{"compound": "Sr3Au2Ga3", "space_group": "Cmcm, orthorhombic", "method": "r2SCAN", "unit-cell volume (Z = 4) [Å³]": 862.4}
{"compound": "antifluorite Li2S", "space_group": "Fm-3m", "method": "PBEsol", "unit cell volume [Å³]": 180.5, "number of atoms in the cell": 12}
{"compound": "Zr3Pd2Pt", "space_group": "P21/m, monoclinic", "method": "r2SCAN", "cell volume (Z = 2) [Å³]": 228.5}
{"compound": "IrGa", "space_group": "Pnma, orthorhombic", "method": "PBEsol", "unit cell volume [Å³]": 117.6, "number of formula units Z": 4}
{"compound": "LaO2", "space_group": "P42/mnm", "method": "WC", "volume of the unit cell (Z = 2) [Å³]": 97.14}
{"compound": "HoRhIn", "space_group": "P-62m, hexagonal", "method": "r2SCAN", "volume of the conventional unit cell (9 atoms) [Å³]": 186.8}
{"compound": "Ca2ZrBiO6", "space_group": "P21/c, monoclinic", "method": "PBEsol", "unit cell volume [Å³]": 270.7, "number of formula units Z": 2}
{"compound": "RbBaI3", "space_group": "Pnma, orthorhombic", "method": "PET-OMAD-S+D3(BJ) (machine-learned potential)", "unit cell volume [Å³]": 828.4, "number of formula units Z": 4}
{"compound": "trigonal Te", "space_group": "P3121", "method": "LDA", "conventional cell volume (3 atoms) [Å³]": 92.77}
{"compound": "In7AsP6", "space_group": "I-4m2, tetragonal", "method": "r2SCAN+rVV10", "unit-cell volume [Å³]": 723.5, "number of formula units Z": 2, "volume per atom [Å³]": 25.84}
{"compound": "RhAl3", "space_group": "Cmcm, orthorhombic", "method": "TPSS", "cell volume [Å³]": 238.9, "number of formula units Z": 4}
{"compound": "GdLi2Au3", "space_group": "P4/mmm", "method": "PBEsol", "volume of the conventional unit cell (6 atoms) [Å³]": 104.7, "volume per atom [Å³]": 17.46}
{"compound": "YNiAl", "space_group": "P-62m, hexagonal", "method": "PBE", "unit cell volume (Z = 3) [Å³]": 164.4}
{"compound": "LaNi2H7", "space_group": "Amm2", "method": "r2SCAN", "volume of the conventional unit cell (Z = 2) [Å³]": 155.0}
{"compound": "Sc4InB2N7", "space_group": "Cm, monoclinic", "method": "SevenNet-0 (machine-learned potential)", "volume of the unit cell (Z = 2) [Å³]": 337.6}
{"compound": "Ga2NP", "space_group": "P3m1", "method": "LDA", "cell volume [Å³]": 61.05, "number of atoms in the cell": 4, "volume per atom [Å³]": 15.26}
{"compound": "LiMgPdSn", "space_group": "F-43m, cubic", "method": "PBEsol", "conventional cell volume (16 atoms) [Å³]": 265.5}
{"compound": "Ga5Sn", "space_group": "Immm, orthorhombic", "method": "r2SCAN", "cell volume V (Z = 2) [Å³]": 240.8, "volume per atom [Å³]": 20.07}
{"compound": "Ag3Ti2F14", "space_group": "P-1, triclinic", "method": "r2SCAN+U", "unit cell volume (19 atoms) [Å³]": 345.8}
{"compound": "SnZn3Te4", "space_group": "P4/mmm, tetragonal", "method": "PBE", "unit-cell volume [Å³]": 210.5, "number of formula units Z": 1, "volume per atom [Å³]": 26.31}
{"compound": "Cu4SnPbTe6", "space_group": "Cm, monoclinic", "method": "PET-OMat-S (machine-learned potential)", "volume of the conventional unit cell [Å³]": 717.3, "number of formula units Z": 2}
{"compound": "Sn3Si", "space_group": "Imm2", "method": "GFN1-xTB (tight binding)", "cell volume V [Å³]": 467.2, "number of atoms in the cell": 16}
{"compound": "Rb2KHg3Bi2", "space_group": "R-3m, rhombohedral", "method": "SOGGA", "unit cell volume (hexagonal axes) [Å³]": 812.6, "number of formula units Z": 3}
{"compound": "Ga3AlP4", "space_group": "Amm2", "method": "GFN1-xTB (tight binding)", "volume of the unit cell (16 atoms) [Å³]": 355.4}
{"compound": "ScTaPd2Ga2", "space_group": "Pmc21, orthorhombic", "method": "PBEsol", "conventional cell volume [Å³]": 192.9, "number of formula units Z": 2, "volume per atom [Å³]": 16.08}
{"compound": "EuIr2Ge2", "space_group": "Fmmm, orthorhombic", "method": "MACE-MPA-0 (machine-learned potential)", "cell volume (20 atoms) [Å³]": 378.0}
{"compound": "Y2TiSiO7", "space_group": "Cm", "method": "r2SCAN+rVV10", "conventional cell volume (22 atoms) [Å³]": 302.4}
{"compound": "GaTa3N6", "space_group": "C2, monoclinic", "method": "r2SCAN", "unit-cell volume (Z = 4) [Å³]": 495.2}
{"compound": "Sr2AuP", "space_group": "R-3m, rhombohedral", "method": "PBEsol", "volume of the conventional unit cell (hexagonal axes, Z = 3) [Å³]": 360.6}
{"compound": "Bi3Se4", "space_group": "R-3m, rhombohedral", "method": "r2SCAN+rVV10", "unit cell volume (hexagonal axes, 21 atoms) [Å³]": 610.7, "volume per atom [Å³]": 29.08}
{"compound": "KLi2BN2", "space_group": "I4/mmm, tetragonal", "method": "r2SCAN", "cell volume V (Z = 2) [Å³]": 140.0}
{"compound": "GeWO5", "space_group": "I4mm", "method": "LDA", "volume of the conventional unit cell (14 atoms) [Å³]": 224.5}